compound  symmetry  case  method  result
HfVF6  C2/m  -  r2SCAN+U  average Bader volume of Hf 9.8 Å3; average Bader volume of V 10.5 Å3; average Bader volume of F 16.5 Å3
Co₆TiZr₂Sc₃  Cmmm  ε_biax = +2.4% in the (001) plane  DFT-LDA  computed band gap 0.00 eV
HgSnBi2  R-3m  -  r2SCAN+rVV10  computed band gap 0.00 eV
Ni₄TiHf₂Sb₄  I-42m  -  r2SCAN meta-GGA  Fröhlich α (electrons) 0.228; electron polaron binding energy 7.2 meV; polaron mass for electrons 1.1 m0; valence-band Fröhlich constant 0.184; polaron binding energy for holes 5.8 meV; hole effective mass including the polaron correction 0.65 m0
Sr₆Sb₂O₁₁  P1  -  r2SCAN meta-GGA  E_hull 0.0 meV/atom; cohesive energy 5.13 eV atom⁻¹; theoretical density 5.34 g/cc; formation enthalpy with spin-orbit coupling -2.651 eV atom⁻¹
monoclinic LaS₂  -  -  r2SCAN meta-GGA  elastic stiffness constant C44 45.9 GPa; elastic stiffness constant C55 34.7 GPa; elastic stiffness constant C66 34.8 GPa; elastic stiffness constant C15 2.0 GPa; elastic stiffness constant C25 4.9 GPa; elastic stiffness constant C35 8.0 GPa
KCuCl2  -  (11-20) film, about 10 Å thick (on the ordered crystal's own axes), with Na for the outermost K  DFT-LDA  E_vac − E_CBM 2.97 eV
Ga₄Mg₅  C2/m  -  r2SCAN meta-GGA  orbital-resolved DOS at EF for Ga 4s (eV⁻¹ per Ga atom) 0.079; orbital-resolved DOS at EF for Ga 4p (eV⁻¹ per Ga atom) 0.60